Ag3In (space group P-6m2) by r²SCAN → cell volume V 75.38 Å³, number of formula units Z 1, volume per atom 18.85 Å³
SrNiO2 (space group #227) by r2SCAN+U → conventional cell volume 801.9 Å³, number of atoms in the cell 64
Y2ZrN3 (space group #12) by r²SCAN → unit cell volume (Z = 4) 326.2 Å³
BaSr2Mg3O6 (space group C2) by rigid-ion Morse (force field) → unit-cell volume 388.0 Å³, number of formula units Z 2
SrSi7N10 (space group #7) by r2SCAN+rVV10 → conventional cell volume (Z = 2) 422.3 Å³
cubic perovskite cesium lead trichloride by GGA-PBEsol → unit cell volume 177.5 Å³, number of formula units Z 1, volume per atom 35.51 Å³
ordered Ga0.5Al0.5N (space group #160) by HSE → volume of the unit cell (hexagonal axes) 130.4 Å³, number of atoms in the cell 12
Ag3AuSe2 (space group R32) by PET-OMat-S (machine-learned potential) → cell volume V (hexagonal axes, 18 atoms) 412.2 Å³, volume per atom 22.90 Å³
magnesium silicide (space group #129) by LAK → unit cell volume (Z = 2) 117.6 Å³, volume per atom 19.60 Å³
ZnHf2Zr3Ta2O16 (space group #1) by r²SCAN → unit-cell volume 260.4 Å³, number of formula units Z 1, volume per atom 10.85 Å³
GeSbSe (space group C2/m) by LDA → volume of the conventional unit cell (Z = 4) 321.0 Å³
Ca2Rh3Li (space group #166) by rVV10 → unit cell volume (hexagonal axes) 329.7 Å³, number of formula units Z 3
Ta3TiRh4Cu16 (space group P-43m) by r²SCAN → volume of the conventional unit cell 302.2 Å³, number of formula units Z 1
ZrTaNi4 (space group #216) by r²SCAN → conventional cell volume (Z = 4) 316.8 Å³
CaNiAsH2 (space group Immm) by r²SCAN → unit cell volume (20 atoms) 247.6 Å³, volume per atom 12.38 Å³
MgLaLuO4 (space group #107) by SCAN → conventional cell volume 174.2 Å³, number of formula units Z 2
CSi3 (space group #160) by PET-OMat-S (machine-learned potential) → cell volume (hexagonal axes, 12 atoms) 178.3 Å³, volume per atom 14.86 Å³
Zr3SiO8 (space group #166) by GGA-PBEsol → unit-cell volume (hexagonal axes) 374.3 Å³, number of atoms in the cell 36
InTe (space group C2/m) by PBE+D3(BJ) → volume of the conventional unit cell (Z = 4) 244.1 Å³, volume per atom 30.52 Å³
double perovskite lanthanum magnesium titanate by r²SCAN → cell volume (20 atoms) 244.2 Å³
Nb2MoPt (space group #71) by GGA-PBEsol → unit-cell volume 130.8 Å³, number of atoms in the cell 8, volume per atom 16.36 Å³
AgCrTe2 (space group #8) by MACE-MPA-0 (machine-learned potential) (remark: not the ground state) → volume of the conventional unit cell (Z = 2) 214.0 Å³
CaCu5-type lanthanum pentanickel by r2SCAN+D4 → cell volume V (6 atoms) 83.10 Å³
LaCrCl3F3 (space group #42) by optPBE-vdW → unit cell volume (32 atoms) 811.4 Å³, volume per atom 25.36 Å³
TiCu (space group #187) by EAM (force field) (remark: doubtful: it relaxed to a cell whose proportions differ from the given one's by over 8%) → unit cell volume 30.13 Å³, number of formula units Z 1
MoPBr (space group #187) by rVV10 → unit cell volume (Z = 2) 118.2 Å³, volume per atom 19.70 Å³
CdZnS2 (space group #115) by r²SCAN → unit cell volume 89.39 Å³, number of formula units Z 1
SrCa3O4 (space group #221) by GGA-PBEsol → unit cell volume 116.3 Å³, number of formula units Z 1
La5YMg2 (space group #139) by r²SCAN → unit cell volume (16 atoms) 541.6 Å³
lanthanum antimonide (space group #123) by r²SCAN → volume of the conventional unit cell 60.98 Å³, number of atoms in the cell 2
LiMoPO5 (space group Pnma) by LDA → volume of the conventional unit cell 344.2 Å³, number of formula units Z 4
Cu(NO3)2 (space group P-1) by r2SCAN+U+rVV10 → unit-cell volume 455.4 Å³, number of atoms in the cell 36